Simulation summary

r²SCAN+rVV10 run on Y6WBi2 (P-62m, hexagonal) finished: elastic constant (C11) = 112 GPa, elastic constant (C12) = 41.2 GPa, elastic constant (C13) = 40.1 GPa, elastic constant (C33) = 87.1 GPa, elastic constant (C44) = 47.7 GPa
DFT (r2SCAN) run on Ba2AgPtO6 (I4/m) finished: elastic constant (C11) = 158 GPa, elastic constant (C12) = 62.2 GPa, elastic constant (C13) = 82.7 GPa, elastic constant (C33) = 133 GPa, elastic constant (C44) = 23.2 GPa, elastic constant (C66) = 40.5 GPa
DFT (r2SCAN) run on Ca5Ag4 (C2/m, monoclinic) finished: shear modulus = 11.7 GPa, Young's modulus = 31.2 GPa, Poisson ratio = 0.34, density = 4.06 g/cm³, hydrostatic bulk modulus = 31.5 GPa, universal anisotropy index = 2.9
HSE03 run on MgAgScTe3 (Cm, monoclinic) finished: calculated band gap = 2.1 eV
r²SCAN shifted to the HSE06 gap run on Li2AgPuCl6 (R3, rhombohedral) finished: onset of direct absorption at 1 per μm = 4.55 eV, calculated onset above band gap = 0.92 eV, onset of direct absorption at 10 per μm = 6.20 eV, direct absorption at 589 nm = 0.00 per μm, efficiency of an ideal solar cell 0.5 μm thick by direct absorption = 0.2 %
DFT (r2SCAN) run on V2MnFe (P4/mmm, tetragonal) finished: bulk modulus = 111 GPa
DFT (r2SCAN) run on CaCeY2N4 (P2/m) finished: electrons per atom (filled shells, N 2p) = 4.2, band centre from the valence band top (filled shells, N 2p) = -1.47 eV
DFT (r2SCAN) run on Sc4Pd2CuAg (R-3m, rhombohedral) finished: field gradient Vzz (Pd) = -0.11 ×10²¹ V/m², field gradient's asymmetry (Pd) = 0.00, quadrupole coupling size (Pd) = 1.68 MHz, highest NQR line (Pd) = 0.504 MHz, field gradient Vzz (Cu) = 0.66 ×10²¹ V/m², field gradient's asymmetry (Cu) = 0.00
r²SCAN+U+rVV10 run on CuSO4 (Pban, orthorhombic) finished: Neel temperature = 21 K, mean field temperature = 39 K, Curie Weiss temperature = -41 K, magnon bandwidth = 21 meV, fastest magnon speed = 13 km/s, slowest magnon speed = 1.4 km/s [experimental value: CuSO4 (CuSO4 type, Pnma): Néel temperature 35 K; CuSO4 (Pnma): Curie-Weiss temperature -72 K (magnetic susceptibility)]
HSE06+D3(BJ) run on 1T-TiSe2 finished: density of states within about 0.2 eV of the Fermi level = 0.080 states/eV per atom
DFT (r2SCAN) run on La2YNi9 (R-3m) finished: net magnetic moment = 0.0 μB per atom
DFT (LDA) run on MgCu2-type CeAl2 finished: lattice constant a = 7.800 Å [experimental value: a = 8.055 Å (MgCu2 type (C15 Laves), powder, X-ray diffraction)]